Calculated properties

| Crystal | Symmetry | Functional | Result |
|---|---|---|---|
| ZrTiHf2N4 | I-4m2 | GGA-PBEsol | unit cell volume 177.1 Å³; number of formula units Z 2; volume per atom 11.07 Å³ |
| AlSbP2F2 | P2/m | GGA-PBEsol | unit cell volume 112.3 Å³; number of atoms in the cell 6; volume per atom 18.71 Å³ |
| Co4Ga3Ge | R3 | r²SCAN | unit cell volume (hexagonal axes) 292.1 Å³; number of atoms in the cell 24; volume per atom 12.17 Å³ |
| elemental iron | Fm-3m | DFT-LDA | unit cell volume (4 atoms) 38.40 Å³ |